{"formula": "Li3GeO", "sg": "P4/mmm", "xc": "r2SCAN", "magnetic moment [μB per formula unit]": 0.00}
{"formula": "ZrPdSn", "sg": "F-43m", "xc": "r2SCAN", "magnetic moment [μB per formula unit]": 0.00}
{"formula": "CoCr2Te4", "sg": "C2/m", "xc": "HSE12", "magnetic moment [μB per formula unit]": 7.41}
{"formula": "MoPt2-type VPt2", "xc": "r2SCAN", "net moment per formula unit [μB]": 0.00}
{"formula": "TlTaF8", "sg": "P-1", "xc": "r2SCAN", "total magnetic moment [μB/formula unit]": 0.00}
{"formula": "Mg6SbPN2", "sg": "R32", "xc": "r2SCAN", "magnetic moment [μB per formula unit]": 0.00}
{"formula": "Co2NiCu2", "sg": "Immm", "xc": "PBEsol", "remark": "another spin order may be lower", "magnetic moment [μB per formula unit]": 3.53}
{"formula": "CuAuMnGeSe4", "sg": "I-4", "xc": "vdW-DF2", "remark": "another spin order may be lower", "total spin moment per formula unit [μB]": 3.64}
{"formula": "TiNb2B4", "sg": "Immm", "xc": "PBE", "magnetic moment per formula unit [μB]": 0.00}
{"formula": "Fe2CoNi", "sg": "F222", "xc": "r2SCAN", "remark": "another spin order may be lower", "net magnetic moment [μB per formula unit]": 8.15}
{"formula": "TiMnCo2Ir2In2", "sg": "P-4m2", "xc": "r2SCAN", "total spin moment [μB/formula unit]": 5.54}
{"formula": "NaSc3Ga4Zr2N10", "sg": "R3m", "xc": "r2SCAN", "net moment [μB/formula unit]": 0.00}